Calculated properties

At the r2SCAN+rVV10 level, RbCd3Cl7 in C2/m shows a volume of the conventional unit cell (Z = 2) of 546.9 Å³.
At the r2SCAN+rVV10 level, trigonal Bi$_2$Ca$_6$S$_9$ in P$\bar{3}$1m shows a volume of the conventional unit cell of 413.3 Å³ and a number of atoms in the cell of 17.
According to DFT-r2SCAN, orthorhombic Sn$_5$Au$_6$Sr$_3$ in Pmmn has a volume of the conventional unit cell of 680.4 Å³ and a number of atoms in the cell of 28.
According to DFT-HSE06, orthorhombic Pb$_3$FeMn$_2$ in Cmmm (remark: doubtful) has a volume of the conventional unit cell of 282.2 Å³ and a number of formula units Z of 2.
According to SevenNet-0 (machine-learned potential), orthorhombic Mn$_4$Sr$_2$Si$_3$Ge in Amm2 has a volume of the conventional unit cell of 362.2 Å³, a number of atoms in the cell of 20 and a volume per atom of 18.11 Å³.
According to MACE-MPA-0 (machine-learned potential), zinc-blende NiO has a volume of the conventional unit cell (8 atoms) of 97.37 Å³.
According to DFT-r2SCAN, orthorhombic Co$_3$Ge$_2$As in Pnma has a volume of the conventional unit cell (Z = 4) of 312.5 Å³.
According to DFT-PBEsol, orthorhombic RuW$_5$Ti$_6$ in Immm has a volume of the conventional unit cell (24 atoms) of 366.1 Å³.